Within r2SCAN+rVV10, BaMg2Sb2 in I4/mmm is found to have a ratio of bulk modulus to shear modulus of 2.02, a speed of sound (longitudinal) of 3.68 km/s, a S-wave velocity VS of 2.01 km/s, a Debye velocity of 2.24 km/s, a θD of 213 K and a lower limit of lattice thermal conductivity of 0.44 W m-1 K-1.

Within r2SCAN, YAu2Zn2 in I4/mmm (remark: metallic, and in good metals electrons carry most of the heat) is found to have a ratio of bulk modulus to shear modulus of 4.23, a speed of sound (longitudinal) of 3.60 km/s, a S-wave velocity VS of 1.53 km/s, a Debye velocity of 1.72 km/s, a θD of 192 K and a lower limit of lattice thermal conductivity of 0.52 W m-1 K-1.

Within r2SCAN, Ca3ZnGa2 in Cmmm (remark: metallic, and in good metals electrons carry most of the heat) is found to have a ratio of bulk modulus to shear modulus of 1.53, a speed of sound (longitudinal) of 4.52 km/s, a S-wave velocity VS of 2.67 km/s, a Debye velocity of 2.96 km/s, a θD of 304 K and a lower limit of lattice thermal conductivity of 0.65 W m-1 K-1.

Na2LiP3O9·4H2O in P-1 was studied in r2SCAN, where its ratio of bulk modulus to shear modulus equals 1.90, its speed of sound (longitudinal) equals 5.01 km/s, its S-wave velocity VS equals 2.79 km/s, its Debye velocity equals 3.11 km/s, its θD equals 422 K and its lower limit of lattice thermal conductivity equals 1.2 W m-1 K-1.

Within r2SCAN, Tm6Cu16Al7 in Fm-3m (remark: metallic, and in good metals electrons carry most of the heat) is found to have a ratio of bulk modulus to shear modulus of 1.69, a speed of sound (longitudinal) of 4.83 km/s, a S-wave velocity VS of 2.78 km/s, a Debye velocity of 3.09 km/s, a θD of 369 K and a lower limit of lattice thermal conductivity of 0.93 W m-1 K-1.

Sc5CS5 in C2/m was studied in r2SCAN (remark: metallic, and in good metals electrons carry most of the heat), where its ratio of bulk modulus to shear modulus equals 1.41, its speed of sound (longitudinal) equals 7.58 km/s, its S-wave velocity VS equals 4.58 km/s, its Debye velocity equals 5.06 km/s, its θD equals 573 K and its lower limit of lattice thermal conductivity equals 1.3 W m-1 K-1.

Fe2(CO3)3 in R3 was studied in r2SCAN+U, where its ratio of bulk modulus to shear modulus equals 1.99, its speed of sound (longitudinal) equals 5.78 km/s, its S-wave velocity VS equals 3.17 km/s, its Debye velocity equals 3.54 km/s, its θD equals 461 K and its lower limit of lattice thermal conductivity equals 1.3 W m-1 K-1.

Sr2LaSi4 in Immm was studied in r2SCAN (remark: metallic, and in good metals electrons carry most of the heat), where its ratio of bulk modulus to shear modulus equals 1.40, its speed of sound (longitudinal) equals 5.29 km/s, its S-wave velocity VS equals 3.20 km/s, its Debye velocity equals 3.54 km/s, its θD equals 361 K and its lower limit of lattice thermal conductivity equals 0.77 W m-1 K-1.

Within r2SCAN, Rh3Se8 in R-3 (remark: metallic, and in good metals electrons carry most of the heat) is found to have a ratio of bulk modulus to shear modulus of 1.62, a speed of sound (longitudinal) of 4.72 km/s, a S-wave velocity VS of 2.75 km/s, a Debye velocity of 3.05 km/s, a θD of 335 K and a lower limit of lattice thermal conductivity of 0.78 W m-1 K-1.

Within r2SCAN, Y3Ni7B2 in P63/mmc (remark: metallic, and in good metals electrons carry most of the heat) is found to have a ratio of bulk modulus to shear modulus of 2.01, a speed of sound (longitudinal) of 5.75 km/s, a S-wave velocity VS of 3.14 km/s, a Debye velocity of 3.50 km/s, a θD of 443 K and a lower limit of lattice thermal conductivity of 1.2 W m-1 K-1.

CoAu2Zn5 in I4/mmm was studied in r2SCAN (remark: metallic, and in good metals electrons carry most of the heat), where its ratio of bulk modulus to shear modulus equals 3.39, its speed of sound (longitudinal) equals 3.92 km/s, its S-wave velocity VS equals 1.80 km/s, its Debye velocity equals 2.03 km/s, its θD equals 249 K and its lower limit of lattice thermal conductivity equals 0.71 W m-1 K-1.

Within r2SCAN, LaAg3Al in I4mm (remark: metallic, and in good metals electrons carry most of the heat) is found to have a ratio of bulk modulus to shear modulus of 5.65, a speed of sound (longitudinal) of 3.54 km/s, a S-wave velocity VS of 1.34 km/s, a Debye velocity of 1.52 km/s, a θD of 161 K and a lower limit of lattice thermal conductivity of 0.44 W m-1 K-1.

Within r2SCAN, Y3RhPd2Sn3 in P-62m (remark: metallic, and in good metals electrons carry most of the heat) is found to have a ratio of bulk modulus to shear modulus of 2.51, a speed of sound (longitudinal) of 4.50 km/s, a S-wave velocity VS of 2.30 km/s, a Debye velocity of 2.57 km/s, a θD of 276 K and a lower limit of lattice thermal conductivity of 0.66 W m-1 K-1.

Y6PTe3S2 in C2/m was studied in r2SCAN+rVV10 (remark: metallic, and in good metals electrons carry most of the heat), where its ratio of bulk modulus to shear modulus equals 1.64, its speed of sound (longitudinal) equals 5.09 km/s, its S-wave velocity VS equals 2.95 km/s, its Debye velocity equals 3.28 km/s, its θD equals 333 K and its lower limit of lattice thermal conductivity equals 0.71 W m-1 K-1.

C12H24N2O2 in P21/c was studied in r2SCAN+rVV10, where its ratio of bulk modulus to shear modulus equals 1.99, its speed of sound (longitudinal) equals 4.39 km/s, its S-wave velocity VS equals 2.41 km/s, its Debye velocity equals 2.69 km/s, its θD equals 412 K and its lower limit of lattice thermal conductivity equals 1.4 W m-1 K-1.

Within r2SCAN, Ca3Pt7Si2 in R-3m (remark: metallic, and in good metals electrons carry most of the heat) is found to have a ratio of bulk modulus to shear modulus of 2.33, a speed of sound (longitudinal) of 4.36 km/s, a S-wave velocity VS of 2.28 km/s, a Debye velocity of 2.55 km/s, a θD of 289 K and a lower limit of lattice thermal conductivity of 0.72 W m-1 K-1.